At the r²SCAN level, La₂RhZn₇ in P4̄m2, tetragonal shows a permittivity at 633 nm (ε1) of -10 and a permittivity at 633 nm (ε2) of 15.
At the r²SCAN level, Al₃Ca₃Ge₂Mg in P6̄2m, hexagonal shows a permittivity at 633 nm (ε1) of 0.97 and a permittivity at 633 nm (ε2) of 28.
At the r²SCAN level, NiSi₂Zr₂ in C2/m, monoclinic shows a permittivity at 633 nm (ε1) of 3.4 and a permittivity at 633 nm (ε2) of 21.
At the r²SCAN level, AlGa₅La₆ in Immm, orthorhombic shows a permittivity at 633 nm (ε1) of -2.6 and a permittivity at 633 nm (ε2) of 22.